Simulation summary

With r2SCAN+rVV10, we obtain for SnSe2 (I-42d, no. 122) a total magnetic moment per formula unit of 0.00 μB.